Calculated properties

compound & space group & method & mean spin polarization of the phonon-limited electrical conductivity [%] & highest spin polarisation of the phonon-limited conductivity along any direction [%] & magnitude of the average transport spin polarization (electron–phonon scattering only) [%] & phonon-limited electrical resistivity at room temperature in the lowest-resistivity direction [micro-ohm cm] \\
\hline
B$_{4}$CoMn$_{3}$ & #38 & GGA-PBEsol & 44 & 65 & 44 & 36.12 \\